Computed values

r2SCAN meta-GGA gives YPtCu (space group P-6m2) a g(E$_{F}$) of 0.57 per eV per atom.

r2SCAN meta-GGA gives ScHfC (space group Pmmn) a g(E$_{F}$) of 0.62 per eV per atom.

r2SCAN meta-GGA gives La2RhCu3Sb4 (space group P-4m2) a g(E$_{F}$) of 0.49 per eV per atom.

r2SCAN meta-GGA predicts that LuRu3B2 (space group P6/mmm) has a g(E$_{F}$) of 0.59 per eV per atom.

r2SCAN+rVV10 gives Ag$_{3}$AlTe$_{4}$ (space group I$\bar{4}$2m) a g(E$_{F}$) of 0.71 per eV per atom.

r2SCAN meta-GGA gives Ta3Pd2 (space group I4/mmm) a g(E$_{F}$) of 0.66 per eV per atom.

r2SCAN+rVV10 predicts that IrCl4F6 (space group P21/c) has a g(E$_{F}$) of 0.30 per eV per atom.

r2SCAN meta-GGA predicts that SrLa$_{2}$SnC (space group P4/mmm) has a g(E$_{F}$) of 0.18 per eV per atom.